Calculated properties

ordered Mg$_{0.5}$Zn$_{0.5}$Te (#115) was studied in PBEsol, where its volume equals 30.5 Å³ per atom.